First-principles data

According to r2SCAN, recoil-free γ-ray resonance absorption by tin-119 in HoZnSn$_2$ (space group P4/nmm, no. 129) has a site-averaged isomer shift δ$_{IS}$ (CaSnO$_3$ or SnO$_2$ reference) of 2.12 mm/s.
At the r2SCAN level, recoil-free γ-ray resonance absorption by tin-119 in Sr$_4$In$_5$Sn$_6$ (space group Cmc2$_1$, no. 36) shows a site-averaged isomer shift δ$_{IS}$ (CaSnO$_3$ or SnO$_2$ reference) of 2.12 mm/s.
At the r2SCAN level, the 119Sn Mössbauer spectrum of Mg5Sn2 (space group Cmcm) shows a site-averaged isomer shift δ$_{IS}$ (CaSnO$_3$ or SnO$_2$ reference) of 2.02 mm/s.
According to r2SCAN, recoil-free γ-ray resonance absorption by tin-119 in Au$_4$Ga$_2$Sn$_5$ (space group C2/m, no. 12) has a site-averaged isomer shift δ$_{IS}$ (CaSnO$_3$ or SnO$_2$ reference) of 2.59 mm/s.
At the r2SCAN level, recoil-free γ-ray resonance absorption by tin-119 in La$_2$RuSn$_2$ (space group C2/m, no. 12) shows a site-averaged isomer shift δ$_{IS}$ (CaSnO$_3$ or SnO$_2$ reference) of 1.86 mm/s.
According to r2SCAN, recoil-free γ-ray resonance absorption by tin-119 in In$_{16}$Sn$_{12}$Bi (space group Cm, no. 8) has a site-averaged isomer shift δ$_{IS}$ (CaSnO$_3$ or SnO$_2$ reference) of 2.58 mm/s.